Simulation summary

crystal; space group; system; experiment; functional; remark; result
AGGS; I-4; V(Ga) defect; -; DFT-HSE06; further charges may be stable; "(2+/+) double donor level above the valence band 0.40 eV; (2+/+) double donor level below the conduction band 2.67 eV; (+/−) transition level above the valence band 1.18 eV; (+/−) transition level below the conduction band 1.89 eV; (−/3−) transition level above the valence band 2.02 eV; (−/3−) transition level below the conduction band 1.05 eV"
RbPdNp2S4; Cmcm; -; -; DFT-r2SCAN; -; "magnitude of m_s(Pd) with SOC 0.16 μ_B; magnitude of m_s(Np) with SOC 3.24 μ_B; spin contribution to the total magnetic moment with SOC 6.77 μB per formula unit"
B6P; R-3m; N on P's site, in the growth that favours it most; -; r2SCAN with HSE06 band edges; -; "defect formation energy ΔH_D,q (q = 0, E_F = E_V) 1.93 eV; defect formation energy ΔH_D,q (q = -1, E_F = E_V) 4.08 eV; defect formation energy ΔH_D,q (q = -2, E_F = E_V) 7.23 eV"
skutterudite LaRu4P12; -; -; bulk modulus 172 GPa (filled skutterudite); DFT-r2SCAN; -; bulk elastic modulus 173 GPa
WNi5Rh6; C2/m; -; -; DFT-r2SCAN; -; density of states at the Fermi level 1.08 per eV per atom
K2Sb4S7; C2/c; -; -; r2SCAN+rVV10; -; "calculated smallest direct gap 1.82 eV; calculated band gap including spin-orbit coupling 1.59 eV"
Sr2HgPb; P4/mmm; -; -; DFT-r2SCAN; -; magnetization M 0.0 μB/atom
Ba8Te4Se3S; R-3m; -; -; r2SCAN+rVV10; -; "shear modulus 21.1 GPa; Young's modulus E 53.2 GPa; negative ratio of transverse to axial strain 0.26; density 5.00 g cm⁻³; K 36.7 GPa; universal elastic anisotropy index 1.3"
hafnium tungstate; P-3m1; sheet, 2-layer; -; r2SCAN+D3(BJ); -; cleaving energy 0.6 J/m2
Cs2NaCoO4; P21/m; -; -; r2SCAN+U; -; "unsigned quadrupole coupling constant (QCC) of Co 25.3 MHz; highest Co NQR frequency 5.34 MHz"
PtI2Br; C2/c; +2% (001) biaxial strain, out-of-plane dimension fixed; -; DFT-HSE06; -; "mean NN distance 2.537 Å; shortest I–neighbor distance in the first coordination shell 2.610 Å; longest I–neighbour distance in the first coordination sphere 3.542 Å"
LaMg2In2; I4/mmm; -; -; DFT-r2SCAN; -; "V_zz(La) 6.64 ×10²¹ V/m²; lanthanum electric field gradient (EFG) asymmetry parameter 0.00; unsigned quadrupole coupling constant (QCC) of La 33.1 MHz; highest La NQR frequency 7.09 MHz; V_zz(Mg) -0.69 ×10²¹ V/m²; magnesium electric field gradient (EFG) asymmetry parameter 0.00"